Calculated properties

With GW (G0W0 from r2SCAN), we obtain for CuPtO2 (space group Pmna, orthorhombic) a Z(VBM) of 0.69 and a quasi-particle pole strength at the conduction band bottom of 0.64.

With GW (G0W0 from r2SCAN), we obtain for Sr3Lu2O6 (space group I4/mmm, tetragonal) a Z(VBM) of 0.77 and a quasi-particle pole strength at the conduction band bottom of 0.84.

Calculations on Ag3BiCd2O6 (space group C2/m, monoclinic) with GW (G0W0 from HSE06) yield a Z(VBM) of 0.77 and a quasi-particle pole strength at the conduction band bottom of 0.81.